With DFT-PBEsol, we obtain for Pb2CdSnS4 (R-3m) a shear modulus (Hill average) of 27.41 GPa, a Young's modulus (Hill average) of 72.19 GPa, an elastic constant C11 of 98.56 GPa, an elastic constant C12 of 48.23 GPa and an elastic constant C13 of 51.25 GPa. Calculations on Sc4Ru2RhGa (R-3m) with DFT-r2SCAN yield a field gradient Vzz (Ru) of -2.95 ×10²¹ V/m², a field gradient's asymmetry (Ru) of 0.00, a quadrupole coupling size (Ru) of 32.8 MHz, a highest NQR line (Ru) of 9.85 MHz, a field gradient Vzz (Rh) of 0.46 ×10²¹ V/m² and a field gradient's asymmetry (Rh) of 0.00. With DFT-r2SCAN, we obtain for a crystalline Hf3ZrN4 gate electrode on amorphous Al2O3, with 7 interfacial O atoms per nm² (remark: a learned potential made the glass; this method failed its lab check) an effective work function of 4.408 eV. Calculations on the (211) face of Cu2MgO4 (I41/a) with DFT-r2SCAN yield a surface energy of 1.4 J/m². Calculations on p-type transport in Hf2TiNi2Pd2As4 (Pm) with r²SCAN + SOC (remark: The undoped crystal's own electrons and holes change the coefficient by 10 μV/K or more up to 10²⁰ per cm³ at 300 K, up to 10²¹ at 600 K and up to 10²¹ at 900 K, and the second set's often at heavier doping and lower temperature too. Those values, of which some even have their sign reversed, hang on the overlap, and on giving electrons and holes the same relaxation time. r2SCAN can close a real gap. HSE06 gives these bands no gap) yield a Seebeck coefficient at 900 K (doping 1e+18 per cm³) of -3 μV/K, a Seebeck coefficient at 900 K (doping 1e+19 per cm³) of -3 μV/K, a Seebeck coefficient at 900 K (doping 1e+20 per cm³) of 3 μV/K and a Seebeck coefficient at 900 K (doping 1e+21 per cm³) of 36 μV/K. Calculations on Cs3ZrOF5 (I4mm) with DFT-r2SCAN yield an electrons per atom (filled shells, F 2p) of 5.7 and a band centre from the valence band top (filled shells, F 2p) of -3.11 eV. Calculations on CsCuHgCl4 (P21/m) with r²SCAN+rVV10 yield an energy above hull of 32 meV/atom, a cohesive energy of 2.80 eV/atom, a density of 4.83 g/cm³ and a formation energy with spin-orbit coupling of -1.235 eV/atom. Calculations on Cu3CdMnSbO6 (C2) with r²SCAN+U yield a largest atomic moment of 4.28 μB, a magnetisation of 0.00 T and a lead of parallel spins over the best other order of -1 meV per magnetic atom. Calculations on Na2InSbSe4 (P2/m) with r²SCAN+rVV10 yield an electrons per atom (filled shells, In 5s) of 1.0, a band centre from the valence band top (filled shells, In 5s) of -6.17 eV, an electrons per atom (filled shells, In 5p) of 1.6, an electrons per atom (filled shells, Sb 5s) of 2.0, a band centre from the valence band top (filled shells, Sb 5s) of -7.98 eV and an electrons per atom (filled shells, Sb 5p) of 2.3. With r²SCAN+rVV10, we obtain for TiMoSe4 (Cmm2) a density of 5.907 g/cm³, a mean distance to the nearest neighbour of 2.535 Å, a lattice constant a of 3.379 Å, a lattice constant b of 12.95 Å, a lattice constant c of 5.904 Å and a mean distance from the Ti site to its 6 nearest neighbours of 2.561 Å. Calculations on CaCu2Au10 (Fmmm) with DFT-r2SCAN yield a reflectance (450 nm) of 50 %, a reflectance (550 nm) of 59 %, a reflectance (633 nm) of 70 % and a reflectance (650 nm) of 73 %. With DFT-r2SCAN, we obtain for V3Mn (Pm-3n) a mean Bader charge (V) of 0.36 e and a mean Bader charge (Mn) of -1.08 e. With DFT-PBEsol, we obtain for the (110) face of Cs2SeCl6 (cesium hexachloroselenate) (Fm-3m) (thickness t = 7.3 Å) a theoretical band gap of 2.9 eV. Calculations on XeCl2 (xenon dichloride) (I4/mmm) with r²SCAN+D3(BJ) yield a volume of 43 Å³ per atom. With r²SCAN+rVV10, we obtain for Cs6SI2Br2 (C2/m) a volume of 55 Å³ per atom. With r²SCAN+U, we obtain for FeO(OH) (iron oxyhydroxide) (R3m) a net moment of 0.0 μB per atom. With r²SCAN + SOC, we obtain for MnNiIrGa (I-4m2) an orbital moments (spins along c, Mn) of 0.047 μB. Calculations on Hf4C2SbS (P-6m2) with DFT-r2SCAN yield a plasma frequency of 3.91 eV, a rms Fermi velocity of 5.28 ×10⁵ m/s, a resistivity times mean free path of 18.3 ×10⁻¹⁶ Ω m², a lowest plasma frequency of 2.18 eV, a highest plasma frequency of 4.54 eV and a resistivity times mean free path along best axis of 13.6 ×10⁻¹⁶ Ω m². With r²SCAN shifted to the HSE06 gap, we obtain for Na3Ca2AmO6 (C2/m) an onset of direct absorption at 1 per μm of 3.08 eV, a theoretical onset above band gap of 0.10 eV, an onset of direct absorption at 10 per μm of 4.51 eV, a direct absorption at 589 nm of 0.00 per μm and an efficiency of an ideal solar cell 0.5 μm thick by direct absorption of 3.2 %. With DFT-PBEsol, we obtain for MgCd5Se4Te2 (P31m) an elastic Debye temperature of 175.6 K. Calculations on Ba2MnHfSe5 (Cmc21) (at 600 K) with r²SCAN+rVV10 yield a lattice thermal conductivity (a) of 1.1 W/(m K), a lattice thermal conductivity (b) of 0.45 W/(m K) and a lattice thermal conductivity (c) of 0.51 W/(m K). With r²SCAN+rVV10, we obtain for SiPBr (Pmn21) a field gradient Vzz (Si) of 2.72 ×10²¹ V/m², a field gradient's asymmetry (Si) of 0.16, a field gradient Vzz (P) of -6.53 ×10²¹ V/m², a field gradient's asymmetry (P) of 0.02, a field gradient Vzz (Br) of 47.7 ×10²¹ V/m² and a field gradient's asymmetry (Br) of 0.07. With DFT-r2SCAN, we obtain for ScPdSn (P-62m) a colour CIELAB (L*) of 75, a colour CIELAB (a*) of -2, a colour CIELAB (b*) of 5 and a colour CIELAB (C*) of 5. Calculations on Cr5(PO4)4 (P-1) with r²SCAN+U yield a hole mass (at 7° from the normal to the bc plane) of 43 m_e. With DFT-HSE06, we obtain for SrLaO4 (C2/m) a volume of 17 Å³ per atom. With HSE06 + SOC, we obtain for holes in Sr4Zr3O10 (I4/mmm) a highest power factor over relaxation time (300 K) of 12 ×10¹⁰ W/(m K² s), a highest power factor over relaxation time (600 K) of 26 ×10¹⁰ W/(m K² s) and a highest power factor over relaxation time (900 K) of 37 ×10¹⁰ W/(m K² s). Calculations on NaNpH2Cl8 (P-1) with r²SCAN+rVV10 yield a magnetisation of 0.078 T. Calculations on Ca5MgSe6 (C2/m) (T = 600 K) with r²SCAN+rVV10 yield a median free path (heat carriers) of 18 nm, a median speed (heat carriers) of 2.6 km/s and a median lifetime (heat carriers) of 6.9 ps. With DFT-HSE06, we obtain for Cs2AgNdI6 (P-3m1) (remark: 4f levels left out) a theoretical band gap of 3.3 eV. Calculations on TiS5 (Cmcm) with r²SCAN+rVV10 yield a states at the Fermi level per eV per atom of its element (Ti 3d) of 0.002 and a states at the Fermi level per eV per atom of its element (S 3p) of 0.004. With DFT-r2SCAN, we obtain for UNpIr6 (P4/mmm) an electrons per atom (filled shells, Np 5f) of 3.9, a band centre from the Fermi level (filled shells, Np 5f) of -1.11 eV, an electrons per atom (filled shells, Ir 5d) of 7.7 and a band centre from the Fermi level (filled shells, Ir 5d) of -3.36 eV. Calculations on Cs3KTl2H6 (P-3m1) with r²SCAN+rVV10 yield an energy above hull of 0.0 meV/atom, a cohesive energy of 2.06 eV/atom, a density of 4.80 g/cm³ and a formation energy with spin-orbit coupling of -0.232 eV/atom.